First-principles data

Q: What does LDA give for CoAg (space group P-6m2) (remark: another spin order may be lower)?
A: The total spin moment is 1.66 μB/formula unit.